Simulation summary

MN15-L gives BaSrZn2Si2 [P4mm] a theoretical Eg of 0.0 eV. r2SCAN meta-GGA gives the (111) surface of Mg3ZnO4 [P4/mmm] (ending in ZnO over MgO, from the bulk band edges) a surface IP of 5.0 eV. r2SCAN+U gives BaDyFe4O7 [P1] a G of 34.2 GPa, a Young's modulus of 93.1 GPa, a Poisson's ratio ν of 0.36, a density of 5.85 g/cm³, a bulk modulus of 108 GPa and a universal anisotropy index (5G_V/GR + KV/KR − 6) of 0.58. r2SCAN+rVV10 gives ScInSnF6 [P3m1] a me* (∥ ab) of 1.1 m_0 and an electron effective mass along c of 1.1 m_0. r2SCAN meta-GGA predicts that Co2RhAl3 [P4/mmm] has a 3d-projected local density of states at the Fermi level per eV per cobalt atom of 0.33, a 4d-projected local density of states at the Fermi level per eV per rhodium atom of 0.15 and a 3p-projected local density of states at the Fermi level per eV per aluminum atom of 0.10. r2SCAN meta-GGA gives Ba3AgGa2 [Cmmm] an electron occupation of the 4p subshell per gallium atom of 2.7 and a Ga 4p-band center vs. EF (occupied states) of -0.97 eV. AM05 predicts that Ir2Si [I4/mmm] (on the lattice of Pt2Si) has a DOS within ~0.2 eV of EF of 0.848 states/eV per atom and an average Fermi velocity of 6.343 10⁵ m/s. r2SCAN+rVV10 shifted to the HSE06 gap predicts that AgAuCl4 [C2/c] has a refractive index nb at 589 nm of 2.16, a real part of the refractive index at 589 nm with the electric field 51° off the a axis of 2.38 and a refractive index (589 nm, 24° from c) of 2.80. HSE06 hybrid DFT gives the (100) surface of Ag2GaBS4 [I-4] (11.0 Å film) a theoretical Eg of 2.1 eV. r2SCAN meta-GGA predicts that YNiGa4 [Cmcm] has a worst-axis ρ0λ of 25.4 ×10⁻¹⁶ Ω m². r2SCAN meta-GGA gives hexagonal V2N a Vzz(V) of -2.69 ×10²¹ V/m², an asymmetry parameter η of the V EFG tensor of 0.43, a magnitude of e²qQ/h at the V site of 3.39 MHz and a position of the highest-frequency peak in the vanadium NQR spectrum of 0.712 MHz. r2SCAN meta-GGA gives PrNiGa2 [Cmmm] an electron–phonon mass-enhancement parameter λ of 0.64, a partial λ of the lowest three phonon branches relative to λ_tot of 37 %, a superconducting transition temperature neglecting 4f magnetic moments of 2.4 K, an anisotropic superconducting Tc neglecting 4f magnetic moments of 3.1 K, a critical temperature Tc from McMillan's formula with 4f magnetism ignored of 2.7 K and a superconducting transition temperature from the Allen–Dynes equation without 4f moments of 2.8 K. HSE06 with spin–orbit coupling predicts that free holes in β-HgCrO4 has a maximum PF/τ at 300 K with a Seebeck coefficient of at least 100 μV/K in magnitude of 11 ×10¹⁰ W/(m K² s). r2SCAN meta-GGA predicts that TiSi2-type RuAl2 has a square root of the per-axis mean-square displacement (MSD) of Ru at 0 K of 0.031 Å and a square root of the per-axis mean-square displacement (MSD) of Al at 0 K of 0.047 Å. r2SCAN+rVV10 predicts that RbMgAuS2 [Cmme] has an energy spacing of the two uppermost valence bands of 0.35 eV. DFT (PBEsol) gives Pt2P3N [P2_1] (uniaxially strained by -1.5% along [010]) a V/N of 14 Å3/atom. r2SCAN meta-GGA predicts that RuAsO4 [I4_1md] has an electron occupation of the 4d subshell per ruthenium atom of 6.1, a Ru 4d-band center vs. EF (occupied states) of -2.94 eV, an electron occupation of the 4s subshell per arsenic atom of 0.9, an As 4s-band center vs. EF (occupied states) of -10.95 eV, an electron occupation of the 4p subshell per arsenic atom of 1.2 and an As 4p-band center vs. EF (occupied states) of -8.03 eV. r2SCAN meta-GGA gives MgRhF6 [P312] an in-plane (ab) hole effective mass of 11 m_0 and a hole mass parallel to the c-axis of 43 m_0. r2SCAN+rVV10 predicts that V2O5 [Pnma] has a mean phonon frequency ⟨ω⟩ for V atoms of 393 cm-1 and a mean phonon frequency ⟨ω⟩ for O atoms of 430 cm-1. DFT (PBEsol) predicts that hexagonal Ta2N [P-31m] has an electrical resistivity at 300 K of 27 μΩ·cm. Measurements on Ta2N (hexagonal) find a resistivity of 263 μΩ cm. r2SCAN meta-GGA predicts that TiWN3 [Cmcm] has a ΔHf of -0.9 eV per atom. r2SCAN meta-GGA predicts that Hf3Pt2B4 [Immm] has a total magnetic moment per atom of 0.0 μB per atom. r2SCAN+rVV10 shifted to the HSE06 gap predicts that C17H9Cl2NO3Pb [P-1] has a theoretical absorption edge offset above Eg of 0.01 eV, an absorption threshold for vertical transitions at α = 10 μm⁻¹ of 2.32 eV, a direct contribution to the absorption coefficient at 589 nm of 0.00 per μm and a maximum theoretical PV efficiency for a 0.5-micrometer-thick absorber (direct absorption only) of 16.8 %. r2SCAN+rVV10 and r2SCAN predicts that C4H4O4N2 [P2_1/c] has an electron Fröhlich parameter αe of 2.99, an electron polaron binding energy Ep of 107 meV, a conduction-band polaron mass of 4.7 m_0, a valence-band Fröhlich constant of 4.57, an Eb (hole polaron) of 174 meV and a mean energy of the longitudinal polar phonons of 34 meV.